[HSE06] Rb₂PbZnF₆ (space group Fm3̄m, cubic): conventional cell volume (40 atoms) = 712.0 Å³
[r2SCAN] V4Mo3W (space group Fmmm): volume of the conventional unit cell = 462.4 Å³, number of atoms in the cell = 32
[PBE] LiIrB (space group Fddd): unit cell volume = 596.6 Å³, number of formula units Z = 16
[HSE06] Li2LuYO4 (space group Pc): unit cell volume (Z = 2) = 171.2 Å³
[PBEsol] BiCo₆InN₂ (space group P4/mmm, tetragonal): conventional cell volume (10 atoms) = 113.8 Å³
[PBEsol] LiAgGa2S4 (space group I-42m): volume of the unit cell (16 atoms) = 322.6 Å³, volume per atom = 20.16 Å³
[PBE] Co₂Cu (space group I4/mcm, tetragonal): unit cell volume = 142.8 Å³, number of formula units Z = 4
[r2SCAN+rVV10] Sb (space group Pm-3m): unit cell volume (1 atom) = 29.11 Å³
[PET-MAD-S 1.6 (machine-learned potential)] K₂InGaSb₂ (space group Cm, monoclinic): unit-cell volume = 413.3 Å³, number of formula units Z = 2
[HSE06] InGeSb (space group Cm, monoclinic): unit-cell volume (Z = 2) = 149.0 Å³, volume per atom = 24.84 Å³
[LDA] Ba2Sr2Ag (space group P4/mmm): conventional cell volume = 237.8 Å³, number of formula units Z = 1, volume per atom = 47.56 Å³
[PBEsol] In₂Ga₂P₃Sb (space group R3m, rhombohedral): unit-cell volume (hexagonal axes, 24 atoms) = 595.9 Å³